Calculated properties

- orthorhombic NbRhP (Pnma), neutral Nb vacancy (VNb), 24 atoms per supercell: HSE density of electronic states g(E) within roughly 0.4 eV on either side of the Fermi level 0.344 states/eV per atom
- 3R-WS2 (R3m), +1.2% uniaxial strain along [11-20]: HSE06+D3(BJ) calculated electronic band gap 1.55 eV [measured: unstrained WS2 (3R, R3m): optical gap = 2.07 eV]